We ran r2SCAN+U shifted to the HSE06 gap on LiCoPdO4 (Imma, No. 74) and found that its RI (long-wavelength limit) is 2.52, its electronic part of the relative permittivity (ε_el) is 6.33, its refractive index at 589 nm is 2.71, its long-wavelength birefringence is 0.121, its birefringence value (Δn) at λ = 589 nm is 0.150 and its V-number is 9.0.
We ran TPSS on RuCo2Ga (Fm-3m, No. 225) and found that its volume per atom is 12.3 A^3/atom.
We ran r2SCAN on BaCa(HPO4)2 (P21/c, No. 14) and found that its phonon cutoff frequency is 2840 1/cm, its maximum ω_LO(Γ) is 2840 1/cm, its ⟨ω_ph⟩ is 614 1/cm, its first-moment Debye temperature is 1179 K, its largest phonon DOS gap is 966 1/cm and its phonon zero-point energy E_ZP is 114.3 meV atom⁻¹.
When K2Au2USe4 (C2/m, No. 12) is calculated with r2SCAN+rVV10, the N_v at 300 K is 4.5e+19 cm^-3, the E(VB) − E(VB−1) in the spin channel of the valence-band maximum is 0.36 eV and the energy separation between the spin-up and spin-down valence-band maxima is 0.30 eV.
When Na6VBr6Cl2 (Fm-3m, No. 225) is calculated with r2SCAN + spin-orbit coupling, the m_L(V) with spins along the c direction is -0.007 μB and the V orbital moment for magnetization along the a axis is -0.007 μB.
When Au2GeO3 (Cc, No. 9) is calculated with PBEsol (remark: doubtful: two programs disagree under PBEsol), the E_form is -0.62 eV/atom.
When ZrTaV2Ge2 (P4mm, No. 99) is calculated with r2SCAN, the theoretical E_gap is 0.00 eV.
We ran r2SCAN on RbGd2CuSeS3 (Cmcm) and found that its density of states effective mass for electrons is 1.3 m_e, its effective density of states in the conduction band at 300 K is 3.6e+19 cm^-3, its ΔE to next CB (same spin) is 0.00 eV, its hole effective mass m_p* is 0.97 m_e, its m_dh* is 1.6 m_e and its N_v at 300 K is 4.9e+19 cm^-3.
We ran r2SCAN+U on Mn2InTaO6 (R3, No. 146) (temperature: 600 K) and found that its intragranular κ_lat along the a axis (grain size 100 nm) is 2.3 W m-1 K-1, its grain-interior phonon thermal conductivity parallel to b at 100 nm grain size is 2.3 W m-1 K-1 and its κ_L ∥ c (within one 100 nm grain) is 2.2 W m-1 K-1.
When rubidium aluminate(110) (I-42d, No. 122) (11.9 Å thick film) is calculated with r2SCAN+D3(BJ)-ATM, the γ_surf is 1.40 J/m².
We ran r2SCAN on CeZnSi (P-6m2, No. 187) and found that its volume per atom is 21.6 A^3/atom.
We ran HSE06 + spin-orbit coupling on Hg0.5Mg0.5Se/Hg0.0625Cd0.9375Se on Hg0.5Mg0.5Se(110) and found that its electron barrier from Hg0.5Mg0.5Se into Hg0.0625Cd0.9375Se is 0.004 eV, its hole barrier from Hg0.5Mg0.5Se into Hg0.0625Cd0.9375Se is -0.154 eV, its theoretical band gap of Hg0.5Mg0.5Se is 1.399 eV and its theoretical band gap of Hg0.0625Cd0.9375Se is 1.248 eV.
We ran r2SCAN on Mg2Sn5Te8 (R-3m, No. 166) (remark: the magnetic order is undecided) and found that its maximum local magnetic moment is 0.06 μB, its saturation magnetization is 0.01 T and its absolute value of the spin polarization at E_F is 22 %.
We ran r2SCAN+rVV10 with HSE06 band edges on Cc Ga2Se3(010) on P4mm BaTiO3(110) and found that its hole barrier from Ga2Se3 into BaTiO3 is 2.59 eV and its electron barrier from BaTiO3 into Ga2Se3 is 1.36 eV.
When TaFeNiIr (Pmmm, No. 47) is calculated with r2SCAN, the CIE 1976 lightness is 83, the a* is -1, the b* coordinate in CIELAB colour space is 0.00 and the CIELAB chroma is 1.
When TaFe4Ru (F-43m) is calculated with r2SCAN, the magnetic moment on the tantalum atom is -0.47 μB, the magnetic moment on the iron atom is 2.69 μB and the magnetic moment on the ruthenium atom is 1.36 μB.